Within DFT (r2SCAN), a (10-1)-oriented surface of silver(I) metaphosphate (AgPO3) [P21/c, monoclinic] (outermost layer O, subsurface Ag, PO2, O and P, from the bulk band edges) is found to have a VBM depth below vacuum of 6.7 eV.